formula & space group & method & wavelength (dip in reflectance) [nm] & reflectance (dip in reflectance) [%] \\
\hline
cubic Tm$_{4}$RhIn & #216 & r²SCAN & 600 & 45 \\
orthorhombic Ta$_{2}$NbRu$_{3}$ & #51 & r²SCAN & 570 & 55 \\
tetragonal Ti$_{4}$WAu$_{3}$ & #123 & r²SCAN & 720 & 52 \\
LaCoPN & P4/nmm & r²SCAN & 670 & 24 \\
tetragonal ZrAsSe & #129 & r²SCAN & 570 & 40 \\
tetragonal CaNb$_{2}$Ga$_{4}$ & #139 & r²SCAN & 460 & 43 \\
monoclinic Zr$_{2}$TaTe$_{6}$ & #12 & r²SCAN+rVV10 & 520 & 26 \\
Sr2Ag3Sn6 & P-62m & r²SCAN & 520 & 56 \\
FeB-type NdPt & - & r²SCAN & 660 & 41 \\
Ag2ZnSn & P4/mmm & r²SCAN & 620 & 74 \\
CaAg2Al3 & P6/mmm & r²SCAN & 470 & 57 \\
tetragonal ordered ScRh$_{2}$Ga$_{0.5}$Al$_{0.5}$ & #123 & r²SCAN & 500 & 31 \\
orthorhombic ordered BaSn$_{1.5}$Ge$_{0.5}$ & #25 & r²SCAN & 710 & 40 \\
monoclinic Ca$_{3}$PdSi$_{3}$ & #12 & r²SCAN & 680 & 36 \\
cubic La$_{3}$MgCo & #221 & r²SCAN & 450 & 46 \\
tetragonal Zr$_{2}$Ir & #140 & r²SCAN & 700 & 53 \\